KGaH2 (Cmcm) was studied in DFT (r2SCAN), where its energy separation ΔE to the next valence band equals 1.56 eV.